compound, symmetry, method, result
tetragonal Hf2O3, "P-4m2, no. 115", DFT (r2SCAN), cell volume 54.85 Å³; number of atoms in the cell 5
CsKH2Br4, I422, PET-MAD-S 1.6 (machine-learned potential), cell volume 508.0 Å³; number of atoms in the cell 16
orthorhombic Hf2AlSiGe, "Imm2, no. 44", DFT (PBEsol), cell volume 169.0 Å³; number of formula units Z 2; volume per atom 16.90 Å³
hexagonal LiWN2, "P63/mmc, no. 194", DFT (r2SCAN), cell volume 77.52 Å³; number of formula units Z 2
trigonal Co2NiSi6, "P-3m1, no. 164", DFT (PBE), cell volume 116.4 Å³; number of atoms in the cell 9
cubic ScAg2Cd, "Fm-3m, no. 225", PET-MAD-S 1.6 (machine-learned potential), cell volume (Z = 4) 303.8 Å³; volume per atom 18.99 Å³
Cu2(CO3)Br2, C2, hybrid DFT (HSE06), cell volume (Z = 2) 285.3 Å³
rhombohedral GeV2S5, "R-3m, no. 166", r2SCAN+rVV10, cell volume (hexagonal axes) 444.7 Å³; number of atoms in the cell 24
orthorhombic Cu2LaSbO2SSe, "Imm2, no. 44", DFT (r2SCAN), cell volume (Z = 4) 534.3 Å³
tetragonal TiTaNb2C4, "P4mm, no. 99", PET-MAD-S 1.6 (machine-learned potential), cell volume (8 atoms) 88.00 Å³
full-Heusler LiPd2Ge, -, HSEsol, cell volume (Z = 4) 211.8 Å³
rhombohedral In2Sn2Te3, "R-3m, no. 166", r2SCAN+rVV10, "cell volume (hexagonal axes, 21 atoms) 656.9 Å³"